DFT results

1. EuMo(PO4)2 in P-1: r2SCAN+U EFG tensor eigenvalue V_zz for Mo 9.36 ×10²¹ V/m², EFG asymmetry (Mo) 0.44, magnitude of the Mo quadrupole coupling constant 4.98 MHz, Mo NQR frequency ν_NQR (highest line) 1.44 MHz